Computed values

NdScSi (space group I4/mmm)
functional: DFT-r2SCAN
remark: 4f moments left out
logarithmic volume derivative of the magnetic moment: 0.17
bulk modulus −V(∂P/∂V): 71.9 GPa

KCoIO6 (space group P312)
functional: DFT-r2SCAN
ΔE_hull: 15 meV per atom
atomisation energy per atom: 3.57 eV atom⁻¹
ρ: 4.11 g/cm3
formation enthalpy with spin-orbit coupling: -0.909 eV atom⁻¹